Within r2SCAN+DMFT at 600 K with a fixed double counting, tetragonal Co3In2IrTi2 in P4/nmm (double counting: fixed, bands: r2scan, kelvin: 600) is found to have a smaller of the magnetic-ion shares of the valence and conduction band edge states in DMFT, taken as 0 when no gap exists or a wide band sets it of 0.00 % and an electronic heat capacity coefficient by DMFT of 43.2 mJ/(mol K²). Within r2SCAN+DMFT at 600 K, trigonal Nb2O6Ti in P321 is found to have a smaller of the magnetic-ion shares of the valence and conduction band edge states in DMFT, taken as 0 when no gap exists or a wide band sets it of 0.00 % and an electronic heat capacity coefficient by DMFT of 33.3 mJ/(mol K²). Within PBEsol+DMFT at 600 K with a fixed double counting, rhombohedral C2Ti3Zr in R-3m (double counting: fixed, bands: pbesol, kelvin: 600) is found to have a smaller of the magnetic-ion shares of the valence and conduction band edge states in DMFT, taken as 0 when no gap exists or a wide band sets it of 0.00 % and an electronic heat capacity coefficient by DMFT of 7.08 mJ/(mol K²). Within PBEsol+DMFT at 600 K with a fixed double counting, NiPtSi2 in P21/m is found to have a smaller of the magnetic-ion shares of the valence and conduction band edge states in DMFT, taken as 0 when no gap exists or a wide band sets it of 0.00 % and an electronic heat capacity coefficient by DMFT of 3.76 mJ/(mol K²). Within PBEsol+DMFT at 600 K with a fixed double counting, Zr3V3C in Fd-3m is found to have a smaller of the magnetic-ion shares of the valence and conduction band edge states in DMFT, taken as 0 when no gap exists or a wide band sets it of 0.00 % and an electronic heat capacity coefficient by DMFT of 21.98 mJ/(mol K²). Within PBEsol+DMFT at 600 K with a fixed double counting, orthorhombic Ni2PdSc6 in Immm is found to have a smaller of the magnetic-ion shares of the valence and conduction band edge states in DMFT, taken as 0 when no gap exists or a wide band sets it of 0.00 % and an electronic heat capacity coefficient by DMFT of 19.62 mJ/(mol K²). cubic PSbV6 in F4_132 (double counting: fixed, bands: pbesol, kelvin: 600) was studied in PBEsol+DMFT at 600 K with a fixed double counting, where its smaller of the magnetic-ion shares of the valence and conduction band edge states in DMFT, taken as 0 when no gap exists or a wide band sets it equals 0.00 % and its electronic heat capacity coefficient by DMFT equals 8 mJ/(mol K²). orthorhombic CGaTi3 in Cmcm was studied in PBEsol+DMFT at 600 K with a fixed double counting, where its smaller of the magnetic-ion shares of the valence and conduction band edge states in DMFT, taken as 0 when no gap exists or a wide band sets it equals 0.00 % and its electronic heat capacity coefficient by DMFT equals 9.80 mJ/(mol K²). orthorhombic NiPdTi2 in Pmm2 was studied in r2SCAN+DMFT at 600 K with a fixed double counting, where its smaller of the magnetic-ion shares of the valence and conduction band edge states in DMFT, taken as 0 when no gap exists or a wide band sets it equals 0.00 % and its electronic heat capacity coefficient by DMFT equals 12 mJ/(mol K²). tetragonal HfNi4P2 in P4_2/mnm was studied in PBEsol+DMFT at 600 K with a fixed double counting, where its smaller of the magnetic-ion shares of the valence and conduction band edge states in DMFT, taken as 0 when no gap exists or a wide band sets it equals 0.00 % and its electronic heat capacity coefficient by DMFT equals 18.41 mJ/(mol K²). hexagonal BFe3Sc3Si2 in P-62m (double counting: fixed, bands: pbesol, kelvin: 600) was studied in PBEsol+DMFT at 600 K with a fixed double counting, where its smaller of the magnetic-ion shares of the valence and conduction band edge states in DMFT, taken as 0 when no gap exists or a wide band sets it equals 0.00 % and its electronic heat capacity coefficient by DMFT equals 59.4 mJ/(mol K²). Within PBEsol+DMFT at 600 K with a fixed double counting, ZnVN2 in Pna21 (double counting: fixed, bands: pbesol, kelvin: 600) is found to have a smaller of the magnetic-ion shares of the valence and conduction band edge states in DMFT, taken as 0 when no gap exists or a wide band sets it of 0.00 % and an electronic heat capacity coefficient by DMFT of 25.2 mJ/(mol K²). hexagonal Al3Ni2Tm in P6/mmm was studied in r2SCAN+DMFT at 600 K with a fixed double counting (remark: 4f levels left out), where its smaller of the magnetic-ion shares of the valence and conduction band edge states in DMFT, taken as 0 when no gap exists or a wide band sets it equals 0.00 % and its electronic heat capacity coefficient by DMFT equals 5.22 mJ/(mol K²). orthorhombic Nb13Ti3 in Amm2 was studied in r2SCAN+DMFT at 600 K with a fixed double counting, where its smaller of the magnetic-ion shares of the valence and conduction band edge states in DMFT, taken as 0 when no gap exists or a wide band sets it equals 0.00 % and its electronic heat capacity coefficient by DMFT equals 58.6 mJ/(mol K²). tetragonal NiPd2 in I4/mmm was studied in PBEsol+DMFT at 600 K with a fixed double counting, where its smaller of the magnetic-ion shares of the valence and conduction band edge states in DMFT, taken as 0 when no gap exists or a wide band sets it equals 0.00 % and its electronic heat capacity coefficient by DMFT equals 33.9 mJ/(mol K²). Hf2Ni in I4/mcm was studied in r2SCAN+DMFT at 600 K with a fixed double counting, where its smaller of the magnetic-ion shares of the valence and conduction band edge states in DMFT, taken as 0 when no gap exists or a wide band sets it equals 0.00 % and its electronic heat capacity coefficient by DMFT equals 4.5 mJ/(mol K²).